{"formula": "Au9Li2Cu intermetallic", "sg": "Cmmm", "xc": "DFT-r2SCAN", "volume of the unit cell (Z = 2) [Å³]": 387.1, "volume per atom [Å³]": 16.13}
{"formula": "natrite (sodium carbonate)", "xc": "DFT-r2SCAN", "volume of the unit cell (Z = 4) [Å³]": 269.5, "volume per atom [Å³]": 11.23}
{"formula": "Ag2ClF", "sg": "P4/mmm", "xc": "DFT-PBE", "volume of the unit cell (Z = 1) [Å³]": 75.57}
{"formula": "silicon ditelluride (SiTe2)", "sg": "I-42d", "xc": "r²SCAN+rVV10", "volume of the unit cell (12 atoms) [Å³]": 398.0}
{"formula": "WMoSeS3", "sg": "P3m1", "xc": "r²SCAN+D3(BJ)", "volume of the unit cell [Å³]": 111.2, "number of atoms in the cell": 6, "volume per atom [Å³]": 18.53}
{"formula": "tetragonal lead titanate", "sg": "P4mm", "xc": "SevenNet-l3i5+D3(BJ) (machine-learned potential)", "volume of the unit cell [Å³]": 64.56, "number of formula units Z": 1}
{"formula": "LaLu2Zn intermetallic", "sg": "P4mm", "xc": "AM05", "volume of the unit cell [Å³]": 105.3, "number of atoms in the cell": 4}
{"formula": "α-quartz SiO2", "sg": "P3221", "xc": "Vashishta (force field)", "volume of the unit cell (9 atoms) [Å³]": 113.2, "volume per atom [Å³]": 12.58}
{"formula": "GaAl6N3As4", "sg": "C2/m", "xc": "DFT-HSE06", "volume of the unit cell [Å³]": 434.3, "number of atoms in the cell": 28, "volume per atom [Å³]": 15.51}
{"formula": "scandium aluminum nitride ScAlN2", "sg": "R-3m", "xc": "AM05", "volume of the unit cell (hexagonal axes) [Å³]": 117.4, "number of formula units Z": 3}
{"formula": "Zn2GeTe4", "sg": "I-4", "xc": "r²SCAN+rVV10", "volume of the unit cell (14 atoms) [Å³]": 415.9}
{"formula": "Rh4In3Al", "sg": "P2/m", "xc": "DFT-r2SCAN", "volume of the unit cell [Å³]": 125.8, "number of atoms in the cell": 8}